Calculated properties

When Cs2CoCl4 (Pnma) is measured, the refractive index is 1.584 (greatest principal value). When caesium tetrachlorocobaltate [Pnma] is calculated with DFT-HSE06, the electronic contribution to the dielectric constant is 2.65, the refractive index (RI) is 1.63, the birefringence magnitude is 0.014, the sub-gap reflectivity R is 0.057 and the electronic polarizability volume is 19.0 Å³ per formula unit.
When NiTiTaO6 [P42nm] is calculated with DFT-HSE06, the electronic contribution to the dielectric constant is 6.16, the refractive index (RI) is 2.48, the birefringence magnitude is 0.373, the sub-gap reflectivity R is 0.181 and the electronic polarizability volume is 14.4 Å³ per formula unit.
We ran r2SCAN+U and HSE06 on Ca2Mn3O8 [C2/m] and found that its electronic contribution to the dielectric constant is 4.87, its ε_ion is 7.95, its refractive index (RI) is 2.21, its birefringence magnitude is 0.468, its sub-gap reflectivity R is 0.141 and its electronic polarizability volume is 20.2 Å³ per formula unit.
When Ba2H3Br [P-3m1] is calculated with DFT-r2SCAN, the electronic contribution to the dielectric constant is 3.93, the ε_ion is 6.64, the refractive index (RI) is 1.98, the birefringence magnitude is 0.094, the sub-gap reflectivity R is 0.109 and the electronic polarizability volume is 15.5 Å³ per formula unit.
We ran r2SCAN+U shifted to the HSE06 gap on Na4Fe2(PO4)3 [R-3c] and found that its electronic contribution to the dielectric constant is 7.78, its n(589 nm) is 1.66, its Δn(λ → ∞) is 2.483, its birefringence at a wavelength of 589 nm is 0.266 and its direct absorption onset at α = 1 μm⁻¹ is 0.41 eV.
We ran DFT-HSE06 on BaGeN2 [Cmce] and found that its electronic contribution to the dielectric constant is 5.04, its refractive index (RI) is 2.25, its birefringence magnitude is 0.085, its sub-gap reflectivity R is 0.147 and its electronic polarizability volume is 9.09 Å³ per formula unit.
When Hf15SiO32 [I-42m] is calculated with DFT-r2SCAN, the electronic contribution to the dielectric constant is 4.59, the wavenumber of the lowest optical phonon at the Γ point is -43 cm^-1 and the highest Γ-point phonon frequency including LO–TO splitting is 904 cm^-1.
We ran DFT-HSE06 on BaHgSnS4 [Ama2] and found that its electronic contribution to the dielectric constant is 5.13, its refractive index (RI) is 2.27, its birefringence magnitude is 0.298, its sub-gap reflectivity R is 0.150 and its electronic polarizability volume is 27.0 Å³ per formula unit.
We ran DFT-HSE06 on bismuth orthoborate [P21/c] and found that its electronic contribution to the dielectric constant is 4.01, its refractive index (RI) is 2.00, its birefringence magnitude is 0.093, its sub-gap reflectivity R is 0.112 and its electronic polarizability volume is 7.85 Å³ per formula unit.
We ran DFT-HSE06 on hexagonal barium cobaltate and found that its electronic contribution to the dielectric constant is 5.17, its refractive index (RI) is 2.27, its birefringence magnitude is 0.684, its sub-gap reflectivity R is 0.151 and its electronic polarizability volume is 9.19 Å³ per formula unit.
When Sr3Fe2O5 [Cmmm] is calculated with DFT-HSE06, the electronic contribution to the dielectric constant is 4.53, the refractive index (RI) is 2.13, the birefringence magnitude is 0.263, the sub-gap reflectivity R is 0.130 and the electronic polarizability volume is 18.3 Å³ per formula unit.
When NdCu3S3 [P-31m] is calculated with DFT-HSE06, the electronic contribution to the dielectric constant is 7.69, the wavenumber of the lowest optical phonon at the Γ point is 74 cm^-1 and the highest Γ-point phonon frequency including LO–TO splitting is 328 cm^-1.
When Ba3CuPtO6 [C2/c] is calculated with r2SCAN and HSE06, the electronic contribution to the dielectric constant is 4.48, the ε_ion is 8.25, the refractive index (RI) is 2.12, the birefringence magnitude is 0.175, the sub-gap reflectivity R is 0.128 and the electronic polarizability volume is 22.1 Å³ per formula unit.
We ran DFT-HSE06 on Y3TaO7 [C2221] and found that its electronic contribution to the dielectric constant is 3.95, its refractive index (RI) is 1.99, its birefringence magnitude is 0.034, its sub-gap reflectivity R is 0.109 and its electronic polarizability volume is 17.3 Å³ per formula unit.
When Ag2VF6 [P42/mnm] is calculated with r2SCAN+U and HSE06 (remark: has imaginary modes), the electronic contribution to the dielectric constant is 2.68, the refractive index (RI) is 1.64, the birefringence magnitude is 0.006, the sub-gap reflectivity R is 0.058, the electronic polarizability volume is 11.6 Å³ per formula unit and the highest infrared-active longitudinal optical mode frequency is 675 cm^-1.
In the lab, K2PtCl6 (Fm-3m) shows a refractive index of 1.83 (cubic, at 589 nm). When antifluorite dipotassium hexachloroplatinate is calculated with DFT-HSE06, the electronic contribution to the dielectric constant is 3.21, the refractive index (RI) is 1.79, the birefringence magnitude is 0.000, the sub-gap reflectivity R is 0.081 and the electronic polarizability volume is 22.9 Å³ per formula unit.